Calculated properties

At the r2SCAN level, Rh2BaGeP (I4mm) shows a convex hull distance ΔE_hull of 0.0 meV/atom, an E_coh per atom of 5.03 eV/atom, a density of states at the Fermi energy of 0.39 per eV per atom, a band-structure Sommerfeld coefficient γ_band of 4.60 mJ/(mol K²) and a calculated density of 7.12 g/cc.

According to r2SCAN, PtY8Se3S4 (R-3m) has a convex hull distance ΔE_hull of 15 meV/atom, an E_coh per atom of 5.69 eV/atom, a density of states at the Fermi energy of 0.37 per eV per atom, a band-structure Sommerfeld coefficient γ_band of 14.1 mJ/(mol K²), a calculated density of 5.79 g/cc and a formation energy with SOC of -2.063 eV/atom.

At the r2SCAN level, Pd3Y6La (Cmc2_1) shows a convex hull distance ΔE_hull of 53 meV/atom, an E_coh per atom of 4.61 eV/atom, a density of states at the Fermi energy of 0.76 per eV per atom, a band-structure Sommerfeld coefficient γ_band of 17.9 mJ/(mol K²) and a calculated density of 5.94 g/cc.

At the r2SCAN level, Hf2Ta3Ru (P63/mmc) shows a convex hull distance ΔE_hull of 8 meV/atom, an E_coh per atom of 7.43 eV/atom, a density of states at the Fermi energy of 0.39 per eV per atom, a band-structure Sommerfeld coefficient γ_band of 5.52 mJ/(mol K²), a calculated density of 14.64 g/cc and a formation energy with SOC of -0.290 eV/atom.

At the r2SCAN level, Hf4Fe3Ir (Pmmm) shows a convex hull distance ΔE_hull of 68 meV/atom, an E_coh per atom of 6.20 eV/atom, a density of states at the Fermi energy of 0.44 per eV per atom, a band-structure Sommerfeld coefficient γ_band of 8.24 mJ/(mol K²), a calculated density of 13.87 g/cc and a formation energy with SOC of -0.392 eV/atom.

According to r²SCAN+rVV10, PrPm2In3Te6 (C2/m) (remark: 4f levels left out) has a convex hull distance ΔE_hull of 41 meV/atom, a density of states at the Fermi energy of 0.02 per eV per atom, a band-structure Sommerfeld coefficient γ_band of 0.7 mJ/(mol K²), a calculated density of 6.14 g/cc and a formation energy with SOC of -1.141 eV/atom.

At the r2SCAN level, Pu2PdK3O9 (P-3m1) shows a convex hull distance ΔE_hull of 85 meV/atom, an E_coh per atom of 4.72 eV/atom, a density of states at the Fermi energy of 0.22 per eV per atom, a band-structure Sommerfeld coefficient γ_band of 7.8 mJ/(mol K²), a calculated density of 6.72 g/cc and a formation energy with SOC of -2.202 eV/atom.

At the r²SCAN+rVV10 level, TiCrTe4 (C2/m) shows a convex hull distance ΔE_hull of 14 meV/atom, an E_coh per atom of 3.71 eV/atom, a density of states at the Fermi energy of 0.35 per eV per atom, a band-structure Sommerfeld coefficient γ_band of 4.98 mJ/(mol K²), a calculated density of 6.30 g/cc and a formation energy with SOC of -0.595 eV/atom.

According to r2SCAN, GaIr5Sc2Si2 (P4/mbm) has a convex hull distance ΔE_hull of 17 meV/atom, an E_coh per atom of 6.52 eV/atom, a density of states at the Fermi energy of 0.28 per eV per atom, a band-structure Sommerfeld coefficient γ_band of 6.5 mJ/(mol K²), a calculated density of 12.94 g/cc and a formation energy with SOC of -0.914 eV/atom.

According to r2SCAN, Nb12TaSb3 (Pmmm) has a convex hull distance ΔE_hull of 0.0 meV/atom, an E_coh per atom of 6.08 eV/atom, a density of states at the Fermi energy of 0.53 per eV per atom, a band-structure Sommerfeld coefficient γ_band of 19.8 mJ/(mol K²), a calculated density of 9.36 g/cc and a formation energy with SOC of -0.283 eV/atom.

At the r2SCAN level, Sr2Ni12P7 (P-6) shows a convex hull distance ΔE_hull of 94 meV/atom, an E_coh per atom of 4.61 eV/atom, a density of states at the Fermi energy of 0.70 per eV per atom, a band-structure Sommerfeld coefficient γ_band of 34.6 mJ/(mol K²) and a calculated density of 6.81 g/cc.

At the r2SCAN level, Ga2ZnSr8 (C2/m) shows a convex hull distance ΔE_hull of 28 meV/atom, an E_coh per atom of 2.15 eV/atom, a density of states at the Fermi energy of 0.50 per eV per atom, a band-structure Sommerfeld coefficient γ_band of 13.1 mJ/(mol K²) and a calculated density of 3.51 g/cc.

According to r2SCAN, LaYAu2 (P4/mmm) has a convex hull distance ΔE_hull of 52 meV/atom, an E_coh per atom of 4.60 eV/atom, a density of states at the Fermi energy of 0.65 per eV per atom, a band-structure Sommerfeld coefficient γ_band of 6.08 mJ/(mol K²), a calculated density of 10.41 g/cc and a formation energy with SOC of -0.903 eV/atom.

At the r2SCAN level, Zn2LaBaSi2 (P-3m1) shows a convex hull distance ΔE_hull of 0.0 meV/atom, an E_coh per atom of 3.64 eV/atom, a density of states at the Fermi energy of 0.57 per eV per atom, a band-structure Sommerfeld coefficient γ_band of 8.10 mJ/(mol K²) and a calculated density of 5.20 g/cc.

At the r2SCAN level, SrGe2 (P63mc) shows a convex hull distance ΔE_hull of 11 meV/atom, an E_coh per atom of 3.75 eV/atom, a density of states at the Fermi energy of 0.08 per eV per atom, a band-structure Sommerfeld coefficient γ_band of 0.57 mJ/(mol K²) and a calculated density of 4.95 g/cc.

At the r2SCAN level, Ba4Pt2Ag5 (P2/m) shows a convex hull distance ΔE_hull of 84 meV/atom, an E_coh per atom of 3.48 eV/atom, a density of states at the Fermi energy of 0.30 per eV per atom, a band-structure Sommerfeld coefficient γ_band of 7.8 mJ/(mol K²), a calculated density of 7.59 g/cc and a formation energy with SOC of -0.383 eV/atom.

According to r2SCAN, GaCu3S4 (I-42m) has a convex hull distance ΔE_hull of 0.0 meV/atom, an E_coh per atom of 3.80 eV/atom, a density of states at the Fermi energy of 0.73 per eV per atom, a band-structure Sommerfeld coefficient γ_band of 13.84 mJ/(mol K²) and a calculated density of 4.50 g/cc.

According to r2SCAN, ZnPd4Ni (P4/mmm) has a convex hull distance ΔE_hull of 16 meV/atom, an E_coh per atom of 3.99 eV/atom, a density of states at the Fermi energy of 0.56 per eV per atom, a band-structure Sommerfeld coefficient γ_band of 7.92 mJ/(mol K²) and a calculated density of 10.92 g/cc.

According to r2SCAN, Zn5CuCo2Sc2 (P4/mbm) has a convex hull distance ΔE_hull of 128 meV/atom, an E_coh per atom of 3.03 eV/atom, a density of states at the Fermi energy of 0.56 per eV per atom, a band-structure Sommerfeld coefficient γ_band of 13.3 mJ/(mol K²) and a calculated density of 6.77 g/cc.

According to r2SCAN, IrFe2Ti (F-43m) has a convex hull distance ΔE_hull of 51 meV/atom, an E_coh per atom of 5.71 eV/atom, a density of states at the Fermi energy of 0.34 per eV per atom, a band-structure Sommerfeld coefficient γ_band of 3.24 mJ/(mol K²), a calculated density of 10.91 g/cc and a formation energy with SOC of -0.427 eV/atom.

At the r2SCAN level, ZrVPt6 (P4/mmm) shows a convex hull distance ΔE_hull of 21 meV/atom, an E_coh per atom of 6.36 eV/atom, a density of states at the Fermi energy of 0.47 per eV per atom, a band-structure Sommerfeld coefficient γ_band of 8.88 mJ/(mol K²), a calculated density of 17.47 g/cc and a formation energy with SOC of -0.776 eV/atom.

According to r2SCAN, Sn4PdLa (Cmcm) has a convex hull distance ΔE_hull of 63 meV/atom, an E_coh per atom of 4.03 eV/atom, a density of states at the Fermi energy of 0.46 per eV per atom, a band-structure Sommerfeld coefficient γ_band of 6.54 mJ/(mol K²), a calculated density of 7.73 g/cc and a formation energy with SOC of -0.520 eV/atom.

At the r2SCAN level, Pd3MnLa2As4 (P-4m2) shows a convex hull distance ΔE_hull of 34 meV/atom, an E_coh per atom of 4.47 eV/atom, a density of states at the Fermi energy of 0.37 per eV per atom, a band-structure Sommerfeld coefficient γ_band of 8.7 mJ/(mol K²) and a calculated density of 7.96 g/cc.

At the r2SCAN level, Y2GaAlGe (Pmmn) shows a convex hull distance ΔE_hull of 95 meV/atom, an E_coh per atom of 4.41 eV/atom, a density of states at the Fermi energy of 0.34 per eV per atom, a band-structure Sommerfeld coefficient γ_band of 4.05 mJ/(mol K²) and a calculated density of 4.96 g/cc.

According to r2SCAN, Rh2Cm2O7 (Fd-3m) has a convex hull distance ΔE_hull of 0.0 meV/atom, an E_coh per atom of 5.63 eV/atom, a density of states at the Fermi energy of 0.28 per eV per atom, a band-structure Sommerfeld coefficient γ_band of 0.78 ×10⁻⁴ k_B/K per atom, a calculated density of 9.90 g/cc and a net magnetic moment of 12 μB per formula unit.

At the r2SCAN level, Y2Ni4Ge3Si (P-4m2) shows a convex hull distance ΔE_hull of 7 meV/atom, an E_coh per atom of 5.07 eV/atom, a density of states at the Fermi energy of 0.52 per eV per atom, a band-structure Sommerfeld coefficient γ_band of 12.2 mJ/(mol K²) and a calculated density of 7.08 g/cc.

According to r2SCAN, CaPd6Sb (P4/mmm) has a convex hull distance ΔE_hull of 35 meV/atom, an E_coh per atom of 4.12 eV/atom, a density of states at the Fermi energy of 0.40 per eV per atom, a band-structure Sommerfeld coefficient γ_band of 7.60 mJ/(mol K²), a calculated density of 9.98 g/cc and a formation energy with SOC of -0.461 eV/atom.

According to r2SCAN, MoTiSb4 (Cm) has a convex hull distance ΔE_hull of 0.0 meV/atom, an E_coh per atom of 3.63 eV/atom, a density of states at the Fermi energy of 0.13 per eV per atom, a band-structure Sommerfeld coefficient γ_band of 1.86 mJ/(mol K²), a calculated density of 7.92 g/cc and a formation energy with SOC of -0.216 eV/atom.

At the r2SCAN level, LiSc2MgHg4 (R-3m) shows a convex hull distance ΔE_hull of 0.0 meV/atom, an E_coh per atom of 2.09 eV/atom, a density of states at the Fermi energy of 0.36 per eV per atom, a band-structure Sommerfeld coefficient γ_band of 6.80 mJ/(mol K²), a calculated density of 9.57 g/cc and a formation energy with SOC of -0.508 eV/atom.

At the r2SCAN level, ScY2 (C2/m) shows a convex hull distance ΔE_hull of 31 meV/atom, an E_coh per atom of 4.06 eV/atom, a density of states at the Fermi energy of 0.81 per eV per atom, a band-structure Sommerfeld coefficient γ_band of 5.76 mJ/(mol K²) and a calculated density of 4.04 g/cc.

At the r2SCAN level, PtCa3Si3 (C2/m) shows a convex hull distance ΔE_hull of 19 meV/atom, an E_coh per atom of 4.49 eV/atom, a density of states at the Fermi energy of 0.29 per eV per atom, a band-structure Sommerfeld coefficient γ_band of 4.69 mJ/(mol K²), a calculated density of 4.41 g/cc and a formation energy with SOC of -0.783 eV/atom.

At the r2SCAN level, D03-ordered Fe3Cr shows a convex hull distance ΔE_hull of 140 meV/atom, an E_coh per atom of 4.23 eV/atom, a density of states at the Fermi energy of 0.76 per eV per atom, a band-structure Sommerfeld coefficient γ_band of 7.16 mJ/(mol K²) and a calculated density of 7.63 g/cc.